{"formula": "Cs2IrNaPt3Te6", "sg": "R-3m", "xc": "r2SCAN+rVV10", "volumetric mass density [g/cm^3]": 7.71, "energy above the convex hull of competing phases [meV per atom]": 9, "cohesive energy per atom [eV/atom]": 4.06}